DFT results

Q: What does r2SCAN shifted to the HSE06 gap give for MgMoO₄ in P2/c?
A: The absorption threshold for vertical transitions at α = 1 μm⁻¹ is 3.95 eV, the theoretical onset–gap separation (E_onset − E_gap) is 0.23 eV, the absorption threshold for vertical transitions at α = 10 μm⁻¹ is 4.06 eV, the α at 589 nm (direct transitions only) is 0.00 per μm and the ideal PCE at 0.5 μm absorber thickness (direct transitions only) is 0.0 %.

Q: What does r2SCAN+rVV10 shifted to the HSE06 gap give for CsAg₂YCl₆ in R3?
A: The absorption threshold for vertical transitions at α = 1 μm⁻¹ is 4.80 eV, the theoretical onset–gap separation (E_onset − E_gap) is 0.92 eV, the absorption threshold for vertical transitions at α = 10 μm⁻¹ is 4.99 eV, the α at 589 nm (direct transitions only) is 0.00 per μm and the ideal PCE at 0.5 μm absorber thickness (direct transitions only) is 0.0 %.

Q: What does r2SCAN+U shifted to the HSE06 gap give for RaMn(PO₄)₂ in C2/m?
A: The absorption threshold for vertical transitions at α = 1 μm⁻¹ is 3.58 eV, the theoretical onset–gap separation (E_onset − E_gap) is 0.18 eV, the absorption threshold for vertical transitions at α = 10 μm⁻¹ is 3.85 eV, the α at 589 nm (direct transitions only) is 0.00 per μm and the ideal PCE at 0.5 μm absorber thickness (direct transitions only) is 1.0 %.

Task: estimate the r2SCAN+rVV10 shifted to the HSE06 gap result for LaBi₃O₄Br₄ in Amm2.
Answer: absorption threshold for vertical transitions at α = 1 μm⁻¹ 3.63 eV, theoretical onset–gap separation (E_onset − E_gap) 0.47 eV, absorption threshold for vertical transitions at α = 10 μm⁻¹ 4.62 eV, α at 589 nm (direct transitions only) 0.00 per μm and ideal PCE at 0.5 μm absorber thickness (direct transitions only) 1.1 %

Q: What does r2SCAN shifted to the HSE06 gap give for Mg₃NpO₆ in R-3?
A: The absorption threshold for vertical transitions at α = 1 μm⁻¹ is 4.99 eV, the theoretical onset–gap separation (E_onset − E_gap) is 0.84 eV, the absorption threshold for vertical transitions at α = 10 μm⁻¹ is 5.18 eV, the α at 589 nm (direct transitions only) is 0.00 per μm and the ideal PCE at 0.5 μm absorber thickness (direct transitions only) is 0.0 %.

Q: What does r2SCAN shifted to the HSE06 gap give for CaCrTeO₆ in P-31c?
A: The absorption threshold for vertical transitions at α = 1 μm⁻¹ is 2.87 eV, the theoretical onset–gap separation (E_onset − E_gap) is 0.05 eV, the absorption threshold for vertical transitions at α = 10 μm⁻¹ is 2.92 eV, the α at 589 nm (direct transitions only) is 0.00 per μm and the ideal PCE at 0.5 μm absorber thickness (direct transitions only) is 3.6 %.

Q: What does r2SCAN+rVV10 shifted to the HSE06 gap give for C₁₃H₂₄OS₂ in P2₁?
A: The absorption threshold for vertical transitions at α = 1 μm⁻¹ is 5.79 eV, the theoretical onset–gap separation (E_onset − E_gap) is 0.08 eV, the absorption threshold for vertical transitions at α = 10 μm⁻¹ is 5.89 eV, the α at 589 nm (direct transitions only) is 0.00 per μm and the ideal PCE at 0.5 μm absorber thickness (direct transitions only) is 0.0 %.

Q: What does r2SCAN+rVV10 shifted to the HSE06 gap give for RbCeCl5 in C2/c?
A: The absorption threshold for vertical transitions at α = 1 μm⁻¹ is 3.00 eV, the theoretical onset–gap separation (E_onset − E_gap) is 0.05 eV, the absorption threshold for vertical transitions at α = 10 μm⁻¹ is 3.21 eV, the α at 589 nm (direct transitions only) is 0.00 per μm and the ideal PCE at 0.5 μm absorber thickness (direct transitions only) is 4.5 %.